{"formula": "Au2Mn6Pd", "sg": "I4/mmm, tetragonal", "xc": "DFT (r2SCAN)", "total magnetic moment [μB per formula unit]": 0.00}
{"formula": "Co2Pd", "sg": "C2/c, monoclinic", "xc": "DFT (PBEsol)", "remark": "another spin order may be lower", "total magnetic moment [μB per formula unit]": 3.79}
{"formula": "Pd3Se8Ta2", "sg": "Pbam, orthorhombic", "xc": "DFT (r2SCAN)", "total magnetic moment [μB per formula unit]": 0.00}
{"formula": "F7NbSr", "sg": "P2_1/m, monoclinic", "xc": "DFT (r2SCAN)", "total magnetic moment [μB per formula unit]": 0.00}
{"formula": "BaBiO3", "sg": "R3, rhombohedral", "xc": "DFT (r2SCAN)", "total magnetic moment [μB per formula unit]": 0.00}
{"formula": "BiLaSiV3", "sg": "P-6m2, hexagonal", "xc": "DFT (r2SCAN)", "total magnetic moment [μB per formula unit]": 1.22}
{"formula": "MnReBr6", "sg": "P-31m", "xc": "r²SCAN+U", "total magnetic moment [μB per formula unit]": 0.00}
{"formula": "AgCu4O5", "sg": "I4/m", "xc": "r²SCAN+rVV10", "total magnetic moment [μB per formula unit]": 0.00}